Computed values

1. As3Be2Ge2P (No. 5), at 600 K: DFT-r2SCAN frequency below which heat is carried in 100 nm grains (50%) 83 cm-1, frequency below which heat is carried in 100 nm grains (90%) 149 cm-1
2. calcium cyanate (No. 161), at 300 K: DFT-r2SCAN frequency below which heat is carried in 100 nm grains (50%) 83 cm-1, frequency below which heat is carried in 100 nm grains (90%) 323 cm-1
3. Ba3N8O6P6 (No. 147), at 600 K: DFT-r2SCAN frequency below which heat is carried in 100 nm grains (50%) 92 cm-1, frequency below which heat is carried in 100 nm grains (90%) 588 cm-1
4. SrCr2O4 (Pmmn), at 300 K: r2SCAN+U frequency below which heat is carried in 100 nm grains (50%) 153 cm-1, frequency below which heat is carried in 100 nm grains (90%) 300 cm-1
5. Tm2O2S (P-3m1), at 600 K: DFT-r2SCAN frequency below which heat is carried in 100 nm grains (50%) 88 cm-1, frequency below which heat is carried in 100 nm grains (90%) 187 cm-1
6. BaP3 (No. 14), at 300 K: r2SCAN+rVV10 frequency below which heat is carried in 100 nm grains (50%) 49 cm-1, frequency below which heat is carried in 100 nm grains (90%) 108 cm-1
7. Al2CaO7Sb2 (No. 155), at 600 K: DFT-r2SCAN frequency below which heat is carried in 100 nm grains (50%) 61 cm-1, frequency below which heat is carried in 100 nm grains (90%) 225 cm-1
8. BeCdGe2P4 (I-4), at 600 K: DFT-r2SCAN frequency below which heat is carried in 100 nm grains (50%) 65 cm-1, frequency below which heat is carried in 100 nm grains (90%) 151 cm-1
9. GaSi3C3N (Pm), at 300 K: DFT-r2SCAN frequency below which heat is carried in 100 nm grains (50%) 260 cm-1, frequency below which heat is carried in 100 nm grains (90%) 419 cm-1
10. Cd2PSb3Sn2 (No. 5), at 600 K: r2SCAN+rVV10 frequency below which heat is carried in 100 nm grains (50%) 34 cm-1, frequency below which heat is carried in 100 nm grains (90%) 87 cm-1
11. AsP2Sb (No. 8), at 300 K: r2SCAN+rVV10 frequency below which heat is carried in 100 nm grains (50%) 62 cm-1, frequency below which heat is carried in 100 nm grains (90%) 144 cm-1
12. nickel tantalate (No. 150), at 600 K: r2SCAN+U frequency below which heat is carried in 100 nm grains (50%) 64 cm-1, frequency below which heat is carried in 100 nm grains (90%) 207 cm-1
13. NaNdS2 (R-3m), at 300 K: DFT-r2SCAN frequency below which heat is carried in 100 nm grains (50%) 75 cm-1, frequency below which heat is carried in 100 nm grains (90%) 139 cm-1
14. HfS6Ti (No. 6), at 600 K: r2SCAN+rVV10 frequency below which heat is carried in 100 nm grains (50%) 67 cm-1, frequency below which heat is carried in 100 nm grains (90%) 163 cm-1
15. O4PtZn2 (No. 95), at 300 K: DFT-r2SCAN frequency below which heat is carried in 100 nm grains (50%) 67 cm-1, frequency below which heat is carried in 100 nm grains (90%) 129 cm-1
16. KBiP2Se6 (P21), at 300 K: r2SCAN+rVV10 frequency below which heat is carried in 100 nm grains (50%) 21 cm-1, frequency below which heat is carried in 100 nm grains (90%) 75 cm-1
17. InSi23 (No. 223), at 600 K: DFT-r2SCAN frequency below which heat is carried in 100 nm grains (50%) 119 cm-1, frequency below which heat is carried in 100 nm grains (90%) 251 cm-1
18. Ag2Cs2HfS4 (No. 21), at 300 K: r2SCAN+rVV10 frequency below which heat is carried in 100 nm grains (50%) 37 cm-1, frequency below which heat is carried in 100 nm grains (90%) 94 cm-1
19. As3Ru2Sb (No. 6), at 600 K: DFT-r2SCAN frequency below which heat is carried in 100 nm grains (50%) 114 cm-1, frequency below which heat is carried in 100 nm grains (90%) 195 cm-1
20. As2BaIn2 (No. 10), at 600 K: r2SCAN+rVV10 frequency below which heat is carried in 100 nm grains (50%) 46 cm-1, frequency below which heat is carried in 100 nm grains (90%) 93 cm-1
21. alpha-nickel diphosphate, at 600 K: r2SCAN+U frequency below which heat is carried in 100 nm grains (50%) 75 cm-1, frequency below which heat is carried in 100 nm grains (90%) 217 cm-1
22. B2CrO6Y (No. 148), at 300 K: r2SCAN+U frequency below which heat is carried in 100 nm grains (50%) 111 cm-1, frequency below which heat is carried in 100 nm grains (90%) 288 cm-1
23. MgMn3Te4 (No. 115), at 300 K: r2SCAN+rVV10 frequency below which heat is carried in 100 nm grains (50%) 39 cm-1, frequency below which heat is carried in 100 nm grains (90%) 80 cm-1
24. AlO8VW2 (No. 13), at 600 K: r2SCAN+U frequency below which heat is carried in 100 nm grains (50%) 83 cm-1, frequency below which heat is carried in 100 nm grains (90%) 291 cm-1